cinnabar-type CdTe (P3121) | DFT-PBEsol | cell volume V 182.2 Å³ | number of formula units Z 3